CsRbSeS (space group P3m1) | r²SCAN+rVV10 | cell volume V 153.3 Å³ | number of atoms in the cell 4
HfTi3O8 (space group P2/m) | PBE | cell volume V 133.8 Å³ | number of atoms in the cell 12
Cd3Sn2SeTe4 (space group R3m) | r2SCAN | cell volume V (hexagonal axes) 859.3 Å³ | number of atoms in the cell 30 | volume per atom 28.64 Å³
YGe3 (space group Cmcm) | r²SCAN+SOC | cell volume V (Z = 4) 330.8 Å³ | volume per atom 20.67 Å³
TaNbSe5 (space group P1) | MACE-MPA-0+D3(BJ) (machine-learned potential) | cell volume V (Z = 3) 528.6 Å³ | volume per atom 25.17 Å³
BaSrRh2Co2As4 (space group C222) | HSE06 | cell volume V (20 atoms) 387.5 Å³
Na2O (space group Fm-3m) | HSE06+D3 | cell volume V 155.5 Å³ | number of formula units Z 4 | volume per atom 12.96 Å³
tetragonal U3Si | PBE+D3 | cell volume V (16 atoms) 294.9 Å³ | volume per atom 18.43 Å³
Ti3TaAl2C2 (space group P-3m1) | vdW-DF2 | cell volume V (16 atoms) 235.0 Å³
Sr4Ti3O10 (space group I4/mmm) | rigid-ion Morse (force field) | cell volume V 436.0 Å³ | number of formula units Z 2
D022 VPt3 (space group I4/mmm) | PBEsol | cell volume V (8 atoms) 115.2 Å³
YScS3 (space group Cmcm) | PBEsol | cell volume V (20 atoms) 399.1 Å³ | volume per atom 19.95 Å³